* yttrium iridium telluride Y4IrTe3 in Cmmm: GGA-PBEsol cell volume V (16 atoms) 439.2 Å³
* Ba4FeZnN2 in P4/mmm: r²SCAN conventional cell volume (Z = 1) 220.5 Å³